Calculated properties

Co₂Cu₄Al (space group #12) was studied in GGA-PBEsol, where its cell volume V equals 158.3 Å³ and its number of formula units Z equals 2. PS (space group C2/c) was studied in rVV10, where its volume of the conventional unit cell equals 748.1 Å³ and its number of atoms in the cell equals 32. ordered Cd₀.₅Zn₀.₅Se₀.₅S₀.₅ (space group #24) was studied in Stillinger-Weber (force field), where its cell volume V (16 atoms) equals 379.1 Å³ and its volume per atom equals 23.70 Å³. Within SevenNet-0 (machine-learned potential), ZrSnSiGeO₈ (space group #119) is found to have a cell volume V (24 atoms) of 280.6 Å³ and a volume per atom of 11.69 Å³. Within GGA-PBEsol, HfSnO4 (space group R-3m) is found to have a cell volume V (hexagonal axes, 18 atoms) of 194.1 Å³ and a volume per atom of 10.78 Å³. PbGe₂WO₈ (space group #35) was studied in GGA-PBEsol, where its cell volume (Z = 2) equals 275.9 Å³ and its volume per atom equals 11.50 Å³. Cd3Hg3S2Te4 (space group P3m1) was studied in r²SCAN, where its conventional cell volume equals 385.3 Å³ and its number of atoms in the cell equals 12. Within r²SCAN, B2 CoGa (space group #221) is found to have a conventional cell volume of 22.98 Å³, a number of atoms in the cell of 2 and a volume per atom of 11.49 Å³. Within GGA-PBEsol, AlGaTe₅ (space group #82) is found to have a volume of the conventional unit cell (Z = 2) of 424.5 Å³. Within PET-OMAD-S (machine-learned potential), BeZnCd₄S₆ (space group #8) is found to have a unit cell volume of 518.2 Å³, a number of atoms in the cell of 24 and a volume per atom of 21.59 Å³. Within TM, MgIrP (space group #187) is found to have a unit cell volume of 48.37 Å³ and a number of atoms in the cell of 3. Within HSE, YGe2 (space group I41/amd) is found to have a unit cell volume of 259.4 Å³ and a number of atoms in the cell of 12. HfZr₂Nb₂N₅ (space group #8) was studied in PET-MAD-S 1.6 (machine-learned potential), where its conventional cell volume equals 232.2 Å³ and its number of formula units Z equals 2. Within r2SCAN+rVV10, AgBi₃S₅ (space group #12) is found to have a volume of the unit cell of 879.5 Å³, a number of formula units Z of 4 and a volume per atom of 24.43 Å³. Fe₂Co₃Ag₃ (space group #99) was studied in DFT-LDA, where its cell volume V (Z = 1) equals 101.1 Å³. BaPt₃Cu₂ (space group #191) was studied in HSE, where its unit-cell volume (6 atoms) equals 109.0 Å³ and its volume per atom equals 18.16 Å³. Within r²SCAN, BaRu₂O₅ (space group #160) is found to have a unit cell volume (hexagonal axes) of 1154 Å³ and a number of formula units Z of 12. Within DFT-LDA, orthorhombic lanthanum scandate is found to have a unit cell volume of 256.0 Å³, a number of atoms in the cell of 20 and a volume per atom of 12.80 Å³. Within GGA-PBEsol, Cu₃Al₃SeS₅ (space group #157) is found to have a unit cell volume (Z = 1) of 224.8 Å³ and a volume per atom of 18.74 Å³. BaAuPb (space group #194) was studied in r²SCAN, where its volume of the conventional unit cell equals 197.7 Å³ and its number of atoms in the cell equals 6. TiNi₆Pt₄ZnAl₈ (space group #82) was studied in r²SCAN, where its unit cell volume (40 atoms) equals 520.4 Å³. KBi2CuS4 (space group C2/m) was studied in r2SCAN+rVV10, where its unit-cell volume equals 394.2 Å³ and its number of atoms in the cell equals 16. Li₂MgHfO₄ (space group #115) was studied in r²SCAN, where its unit cell volume (16 atoms) equals 157.9 Å³. Within GGA-PBE, CuZnCdScS₄ (space group #82) is found to have a volume of the conventional unit cell of 353.1 Å³ and a number of atoms in the cell of 16. Within GGA-PBEsol, TaNbCoSi₂ (space group #44) (remark: doubtful: it relaxed to a cell whose proportions differ from the given one's by over 8%) is found to have a unit-cell volume (10 atoms) of 137.9 Å³. ZrGeTe₄ (space group #36) was studied in LAK, where its cell volume (24 atoms) equals 805.9 Å³. Within GGA-PBEsol, Ti₂Mo (space group #164) is found to have a unit cell volume (Z = 1) of 47.22 Å³. Bi₂Ge₃O₉ (space group #176) was studied in DFT-LDA, where its unit-cell volume (28 atoms) equals 398.4 Å³ and its volume per atom equals 14.23 Å³. La₂NbAsO₈ (space group #119) was studied in r²SCAN, where its unit cell volume (24 atoms) equals 378.8 Å³. Within r²SCAN, CrMnIr2 (space group P4/mmm) is found to have a unit cell volume (4 atoms) of 54.24 Å³. Within GGA-PBEsol, Ni₄Sn₃Sb (space group #12) is found to have a unit cell volume (Z = 4) of 535.3 Å³. Ga2C (space group P63/mmc) was studied in r2SCAN+SOC, where its unit-cell volume equals 81.98 Å³ and its number of atoms in the cell equals 6.